{"formula": "Yb3Pd2Ga9", "sg": "Immm, no. 71", "xc": "r²SCAN", "unscreened Drude plasma frequency ħω_p [eV]": 2.90, "minimum unscreened ħω_p over polarizations [eV]": 2.62, "lowest plasmon energy [eV]": 14.30, "α_s (opaque sample) [%]": 41, "daylight transmission at 10 nm thickness [%]": 16, "width of the hyperbolic region [eV]": 0.00}